First-principles data

According to GGA-PBEsol, NbTaSrCa2BaO9 (space group P3m1) has a unit cell volume of 231.3 Å³ and a number of formula units Z of 1. According to r²SCAN, CuPt (space group Fd-3m) has a unit cell volume of 438.1 Å³ and a number of formula units Z of 16. According to GGA-PBEsol, LiRu7Rh4 (space group P3m1) has a unit cell volume of 160.6 Å³ and a number of atoms in the cell of 12. At the r²SCAN level, TaGdN2 (space group P6_3/mmc) shows a unit cell volume (8 atoms) of 98.56 Å³. At the r²SCAN level, LaC6 (space group P6_3/mmc) shows a unit cell volume of 155.8 Å³ and a number of formula units Z of 2. At the r²SCAN level, Na2Pb2S3O12 (space group I2_13) shows a unit cell volume of 1098 Å³ and a number of atoms in the cell of 76. At the AM05 level, Ag2TlPO4 (space group I-42m) shows a unit cell volume (16 atoms) of 236.0 Å³ and a volume per atom of 14.75 Å³. At the GGA-PBEsol level, Mo4W3Ta4 (space group C2/m) shows a unit cell volume of 355.2 Å³ and a number of formula units Z of 2.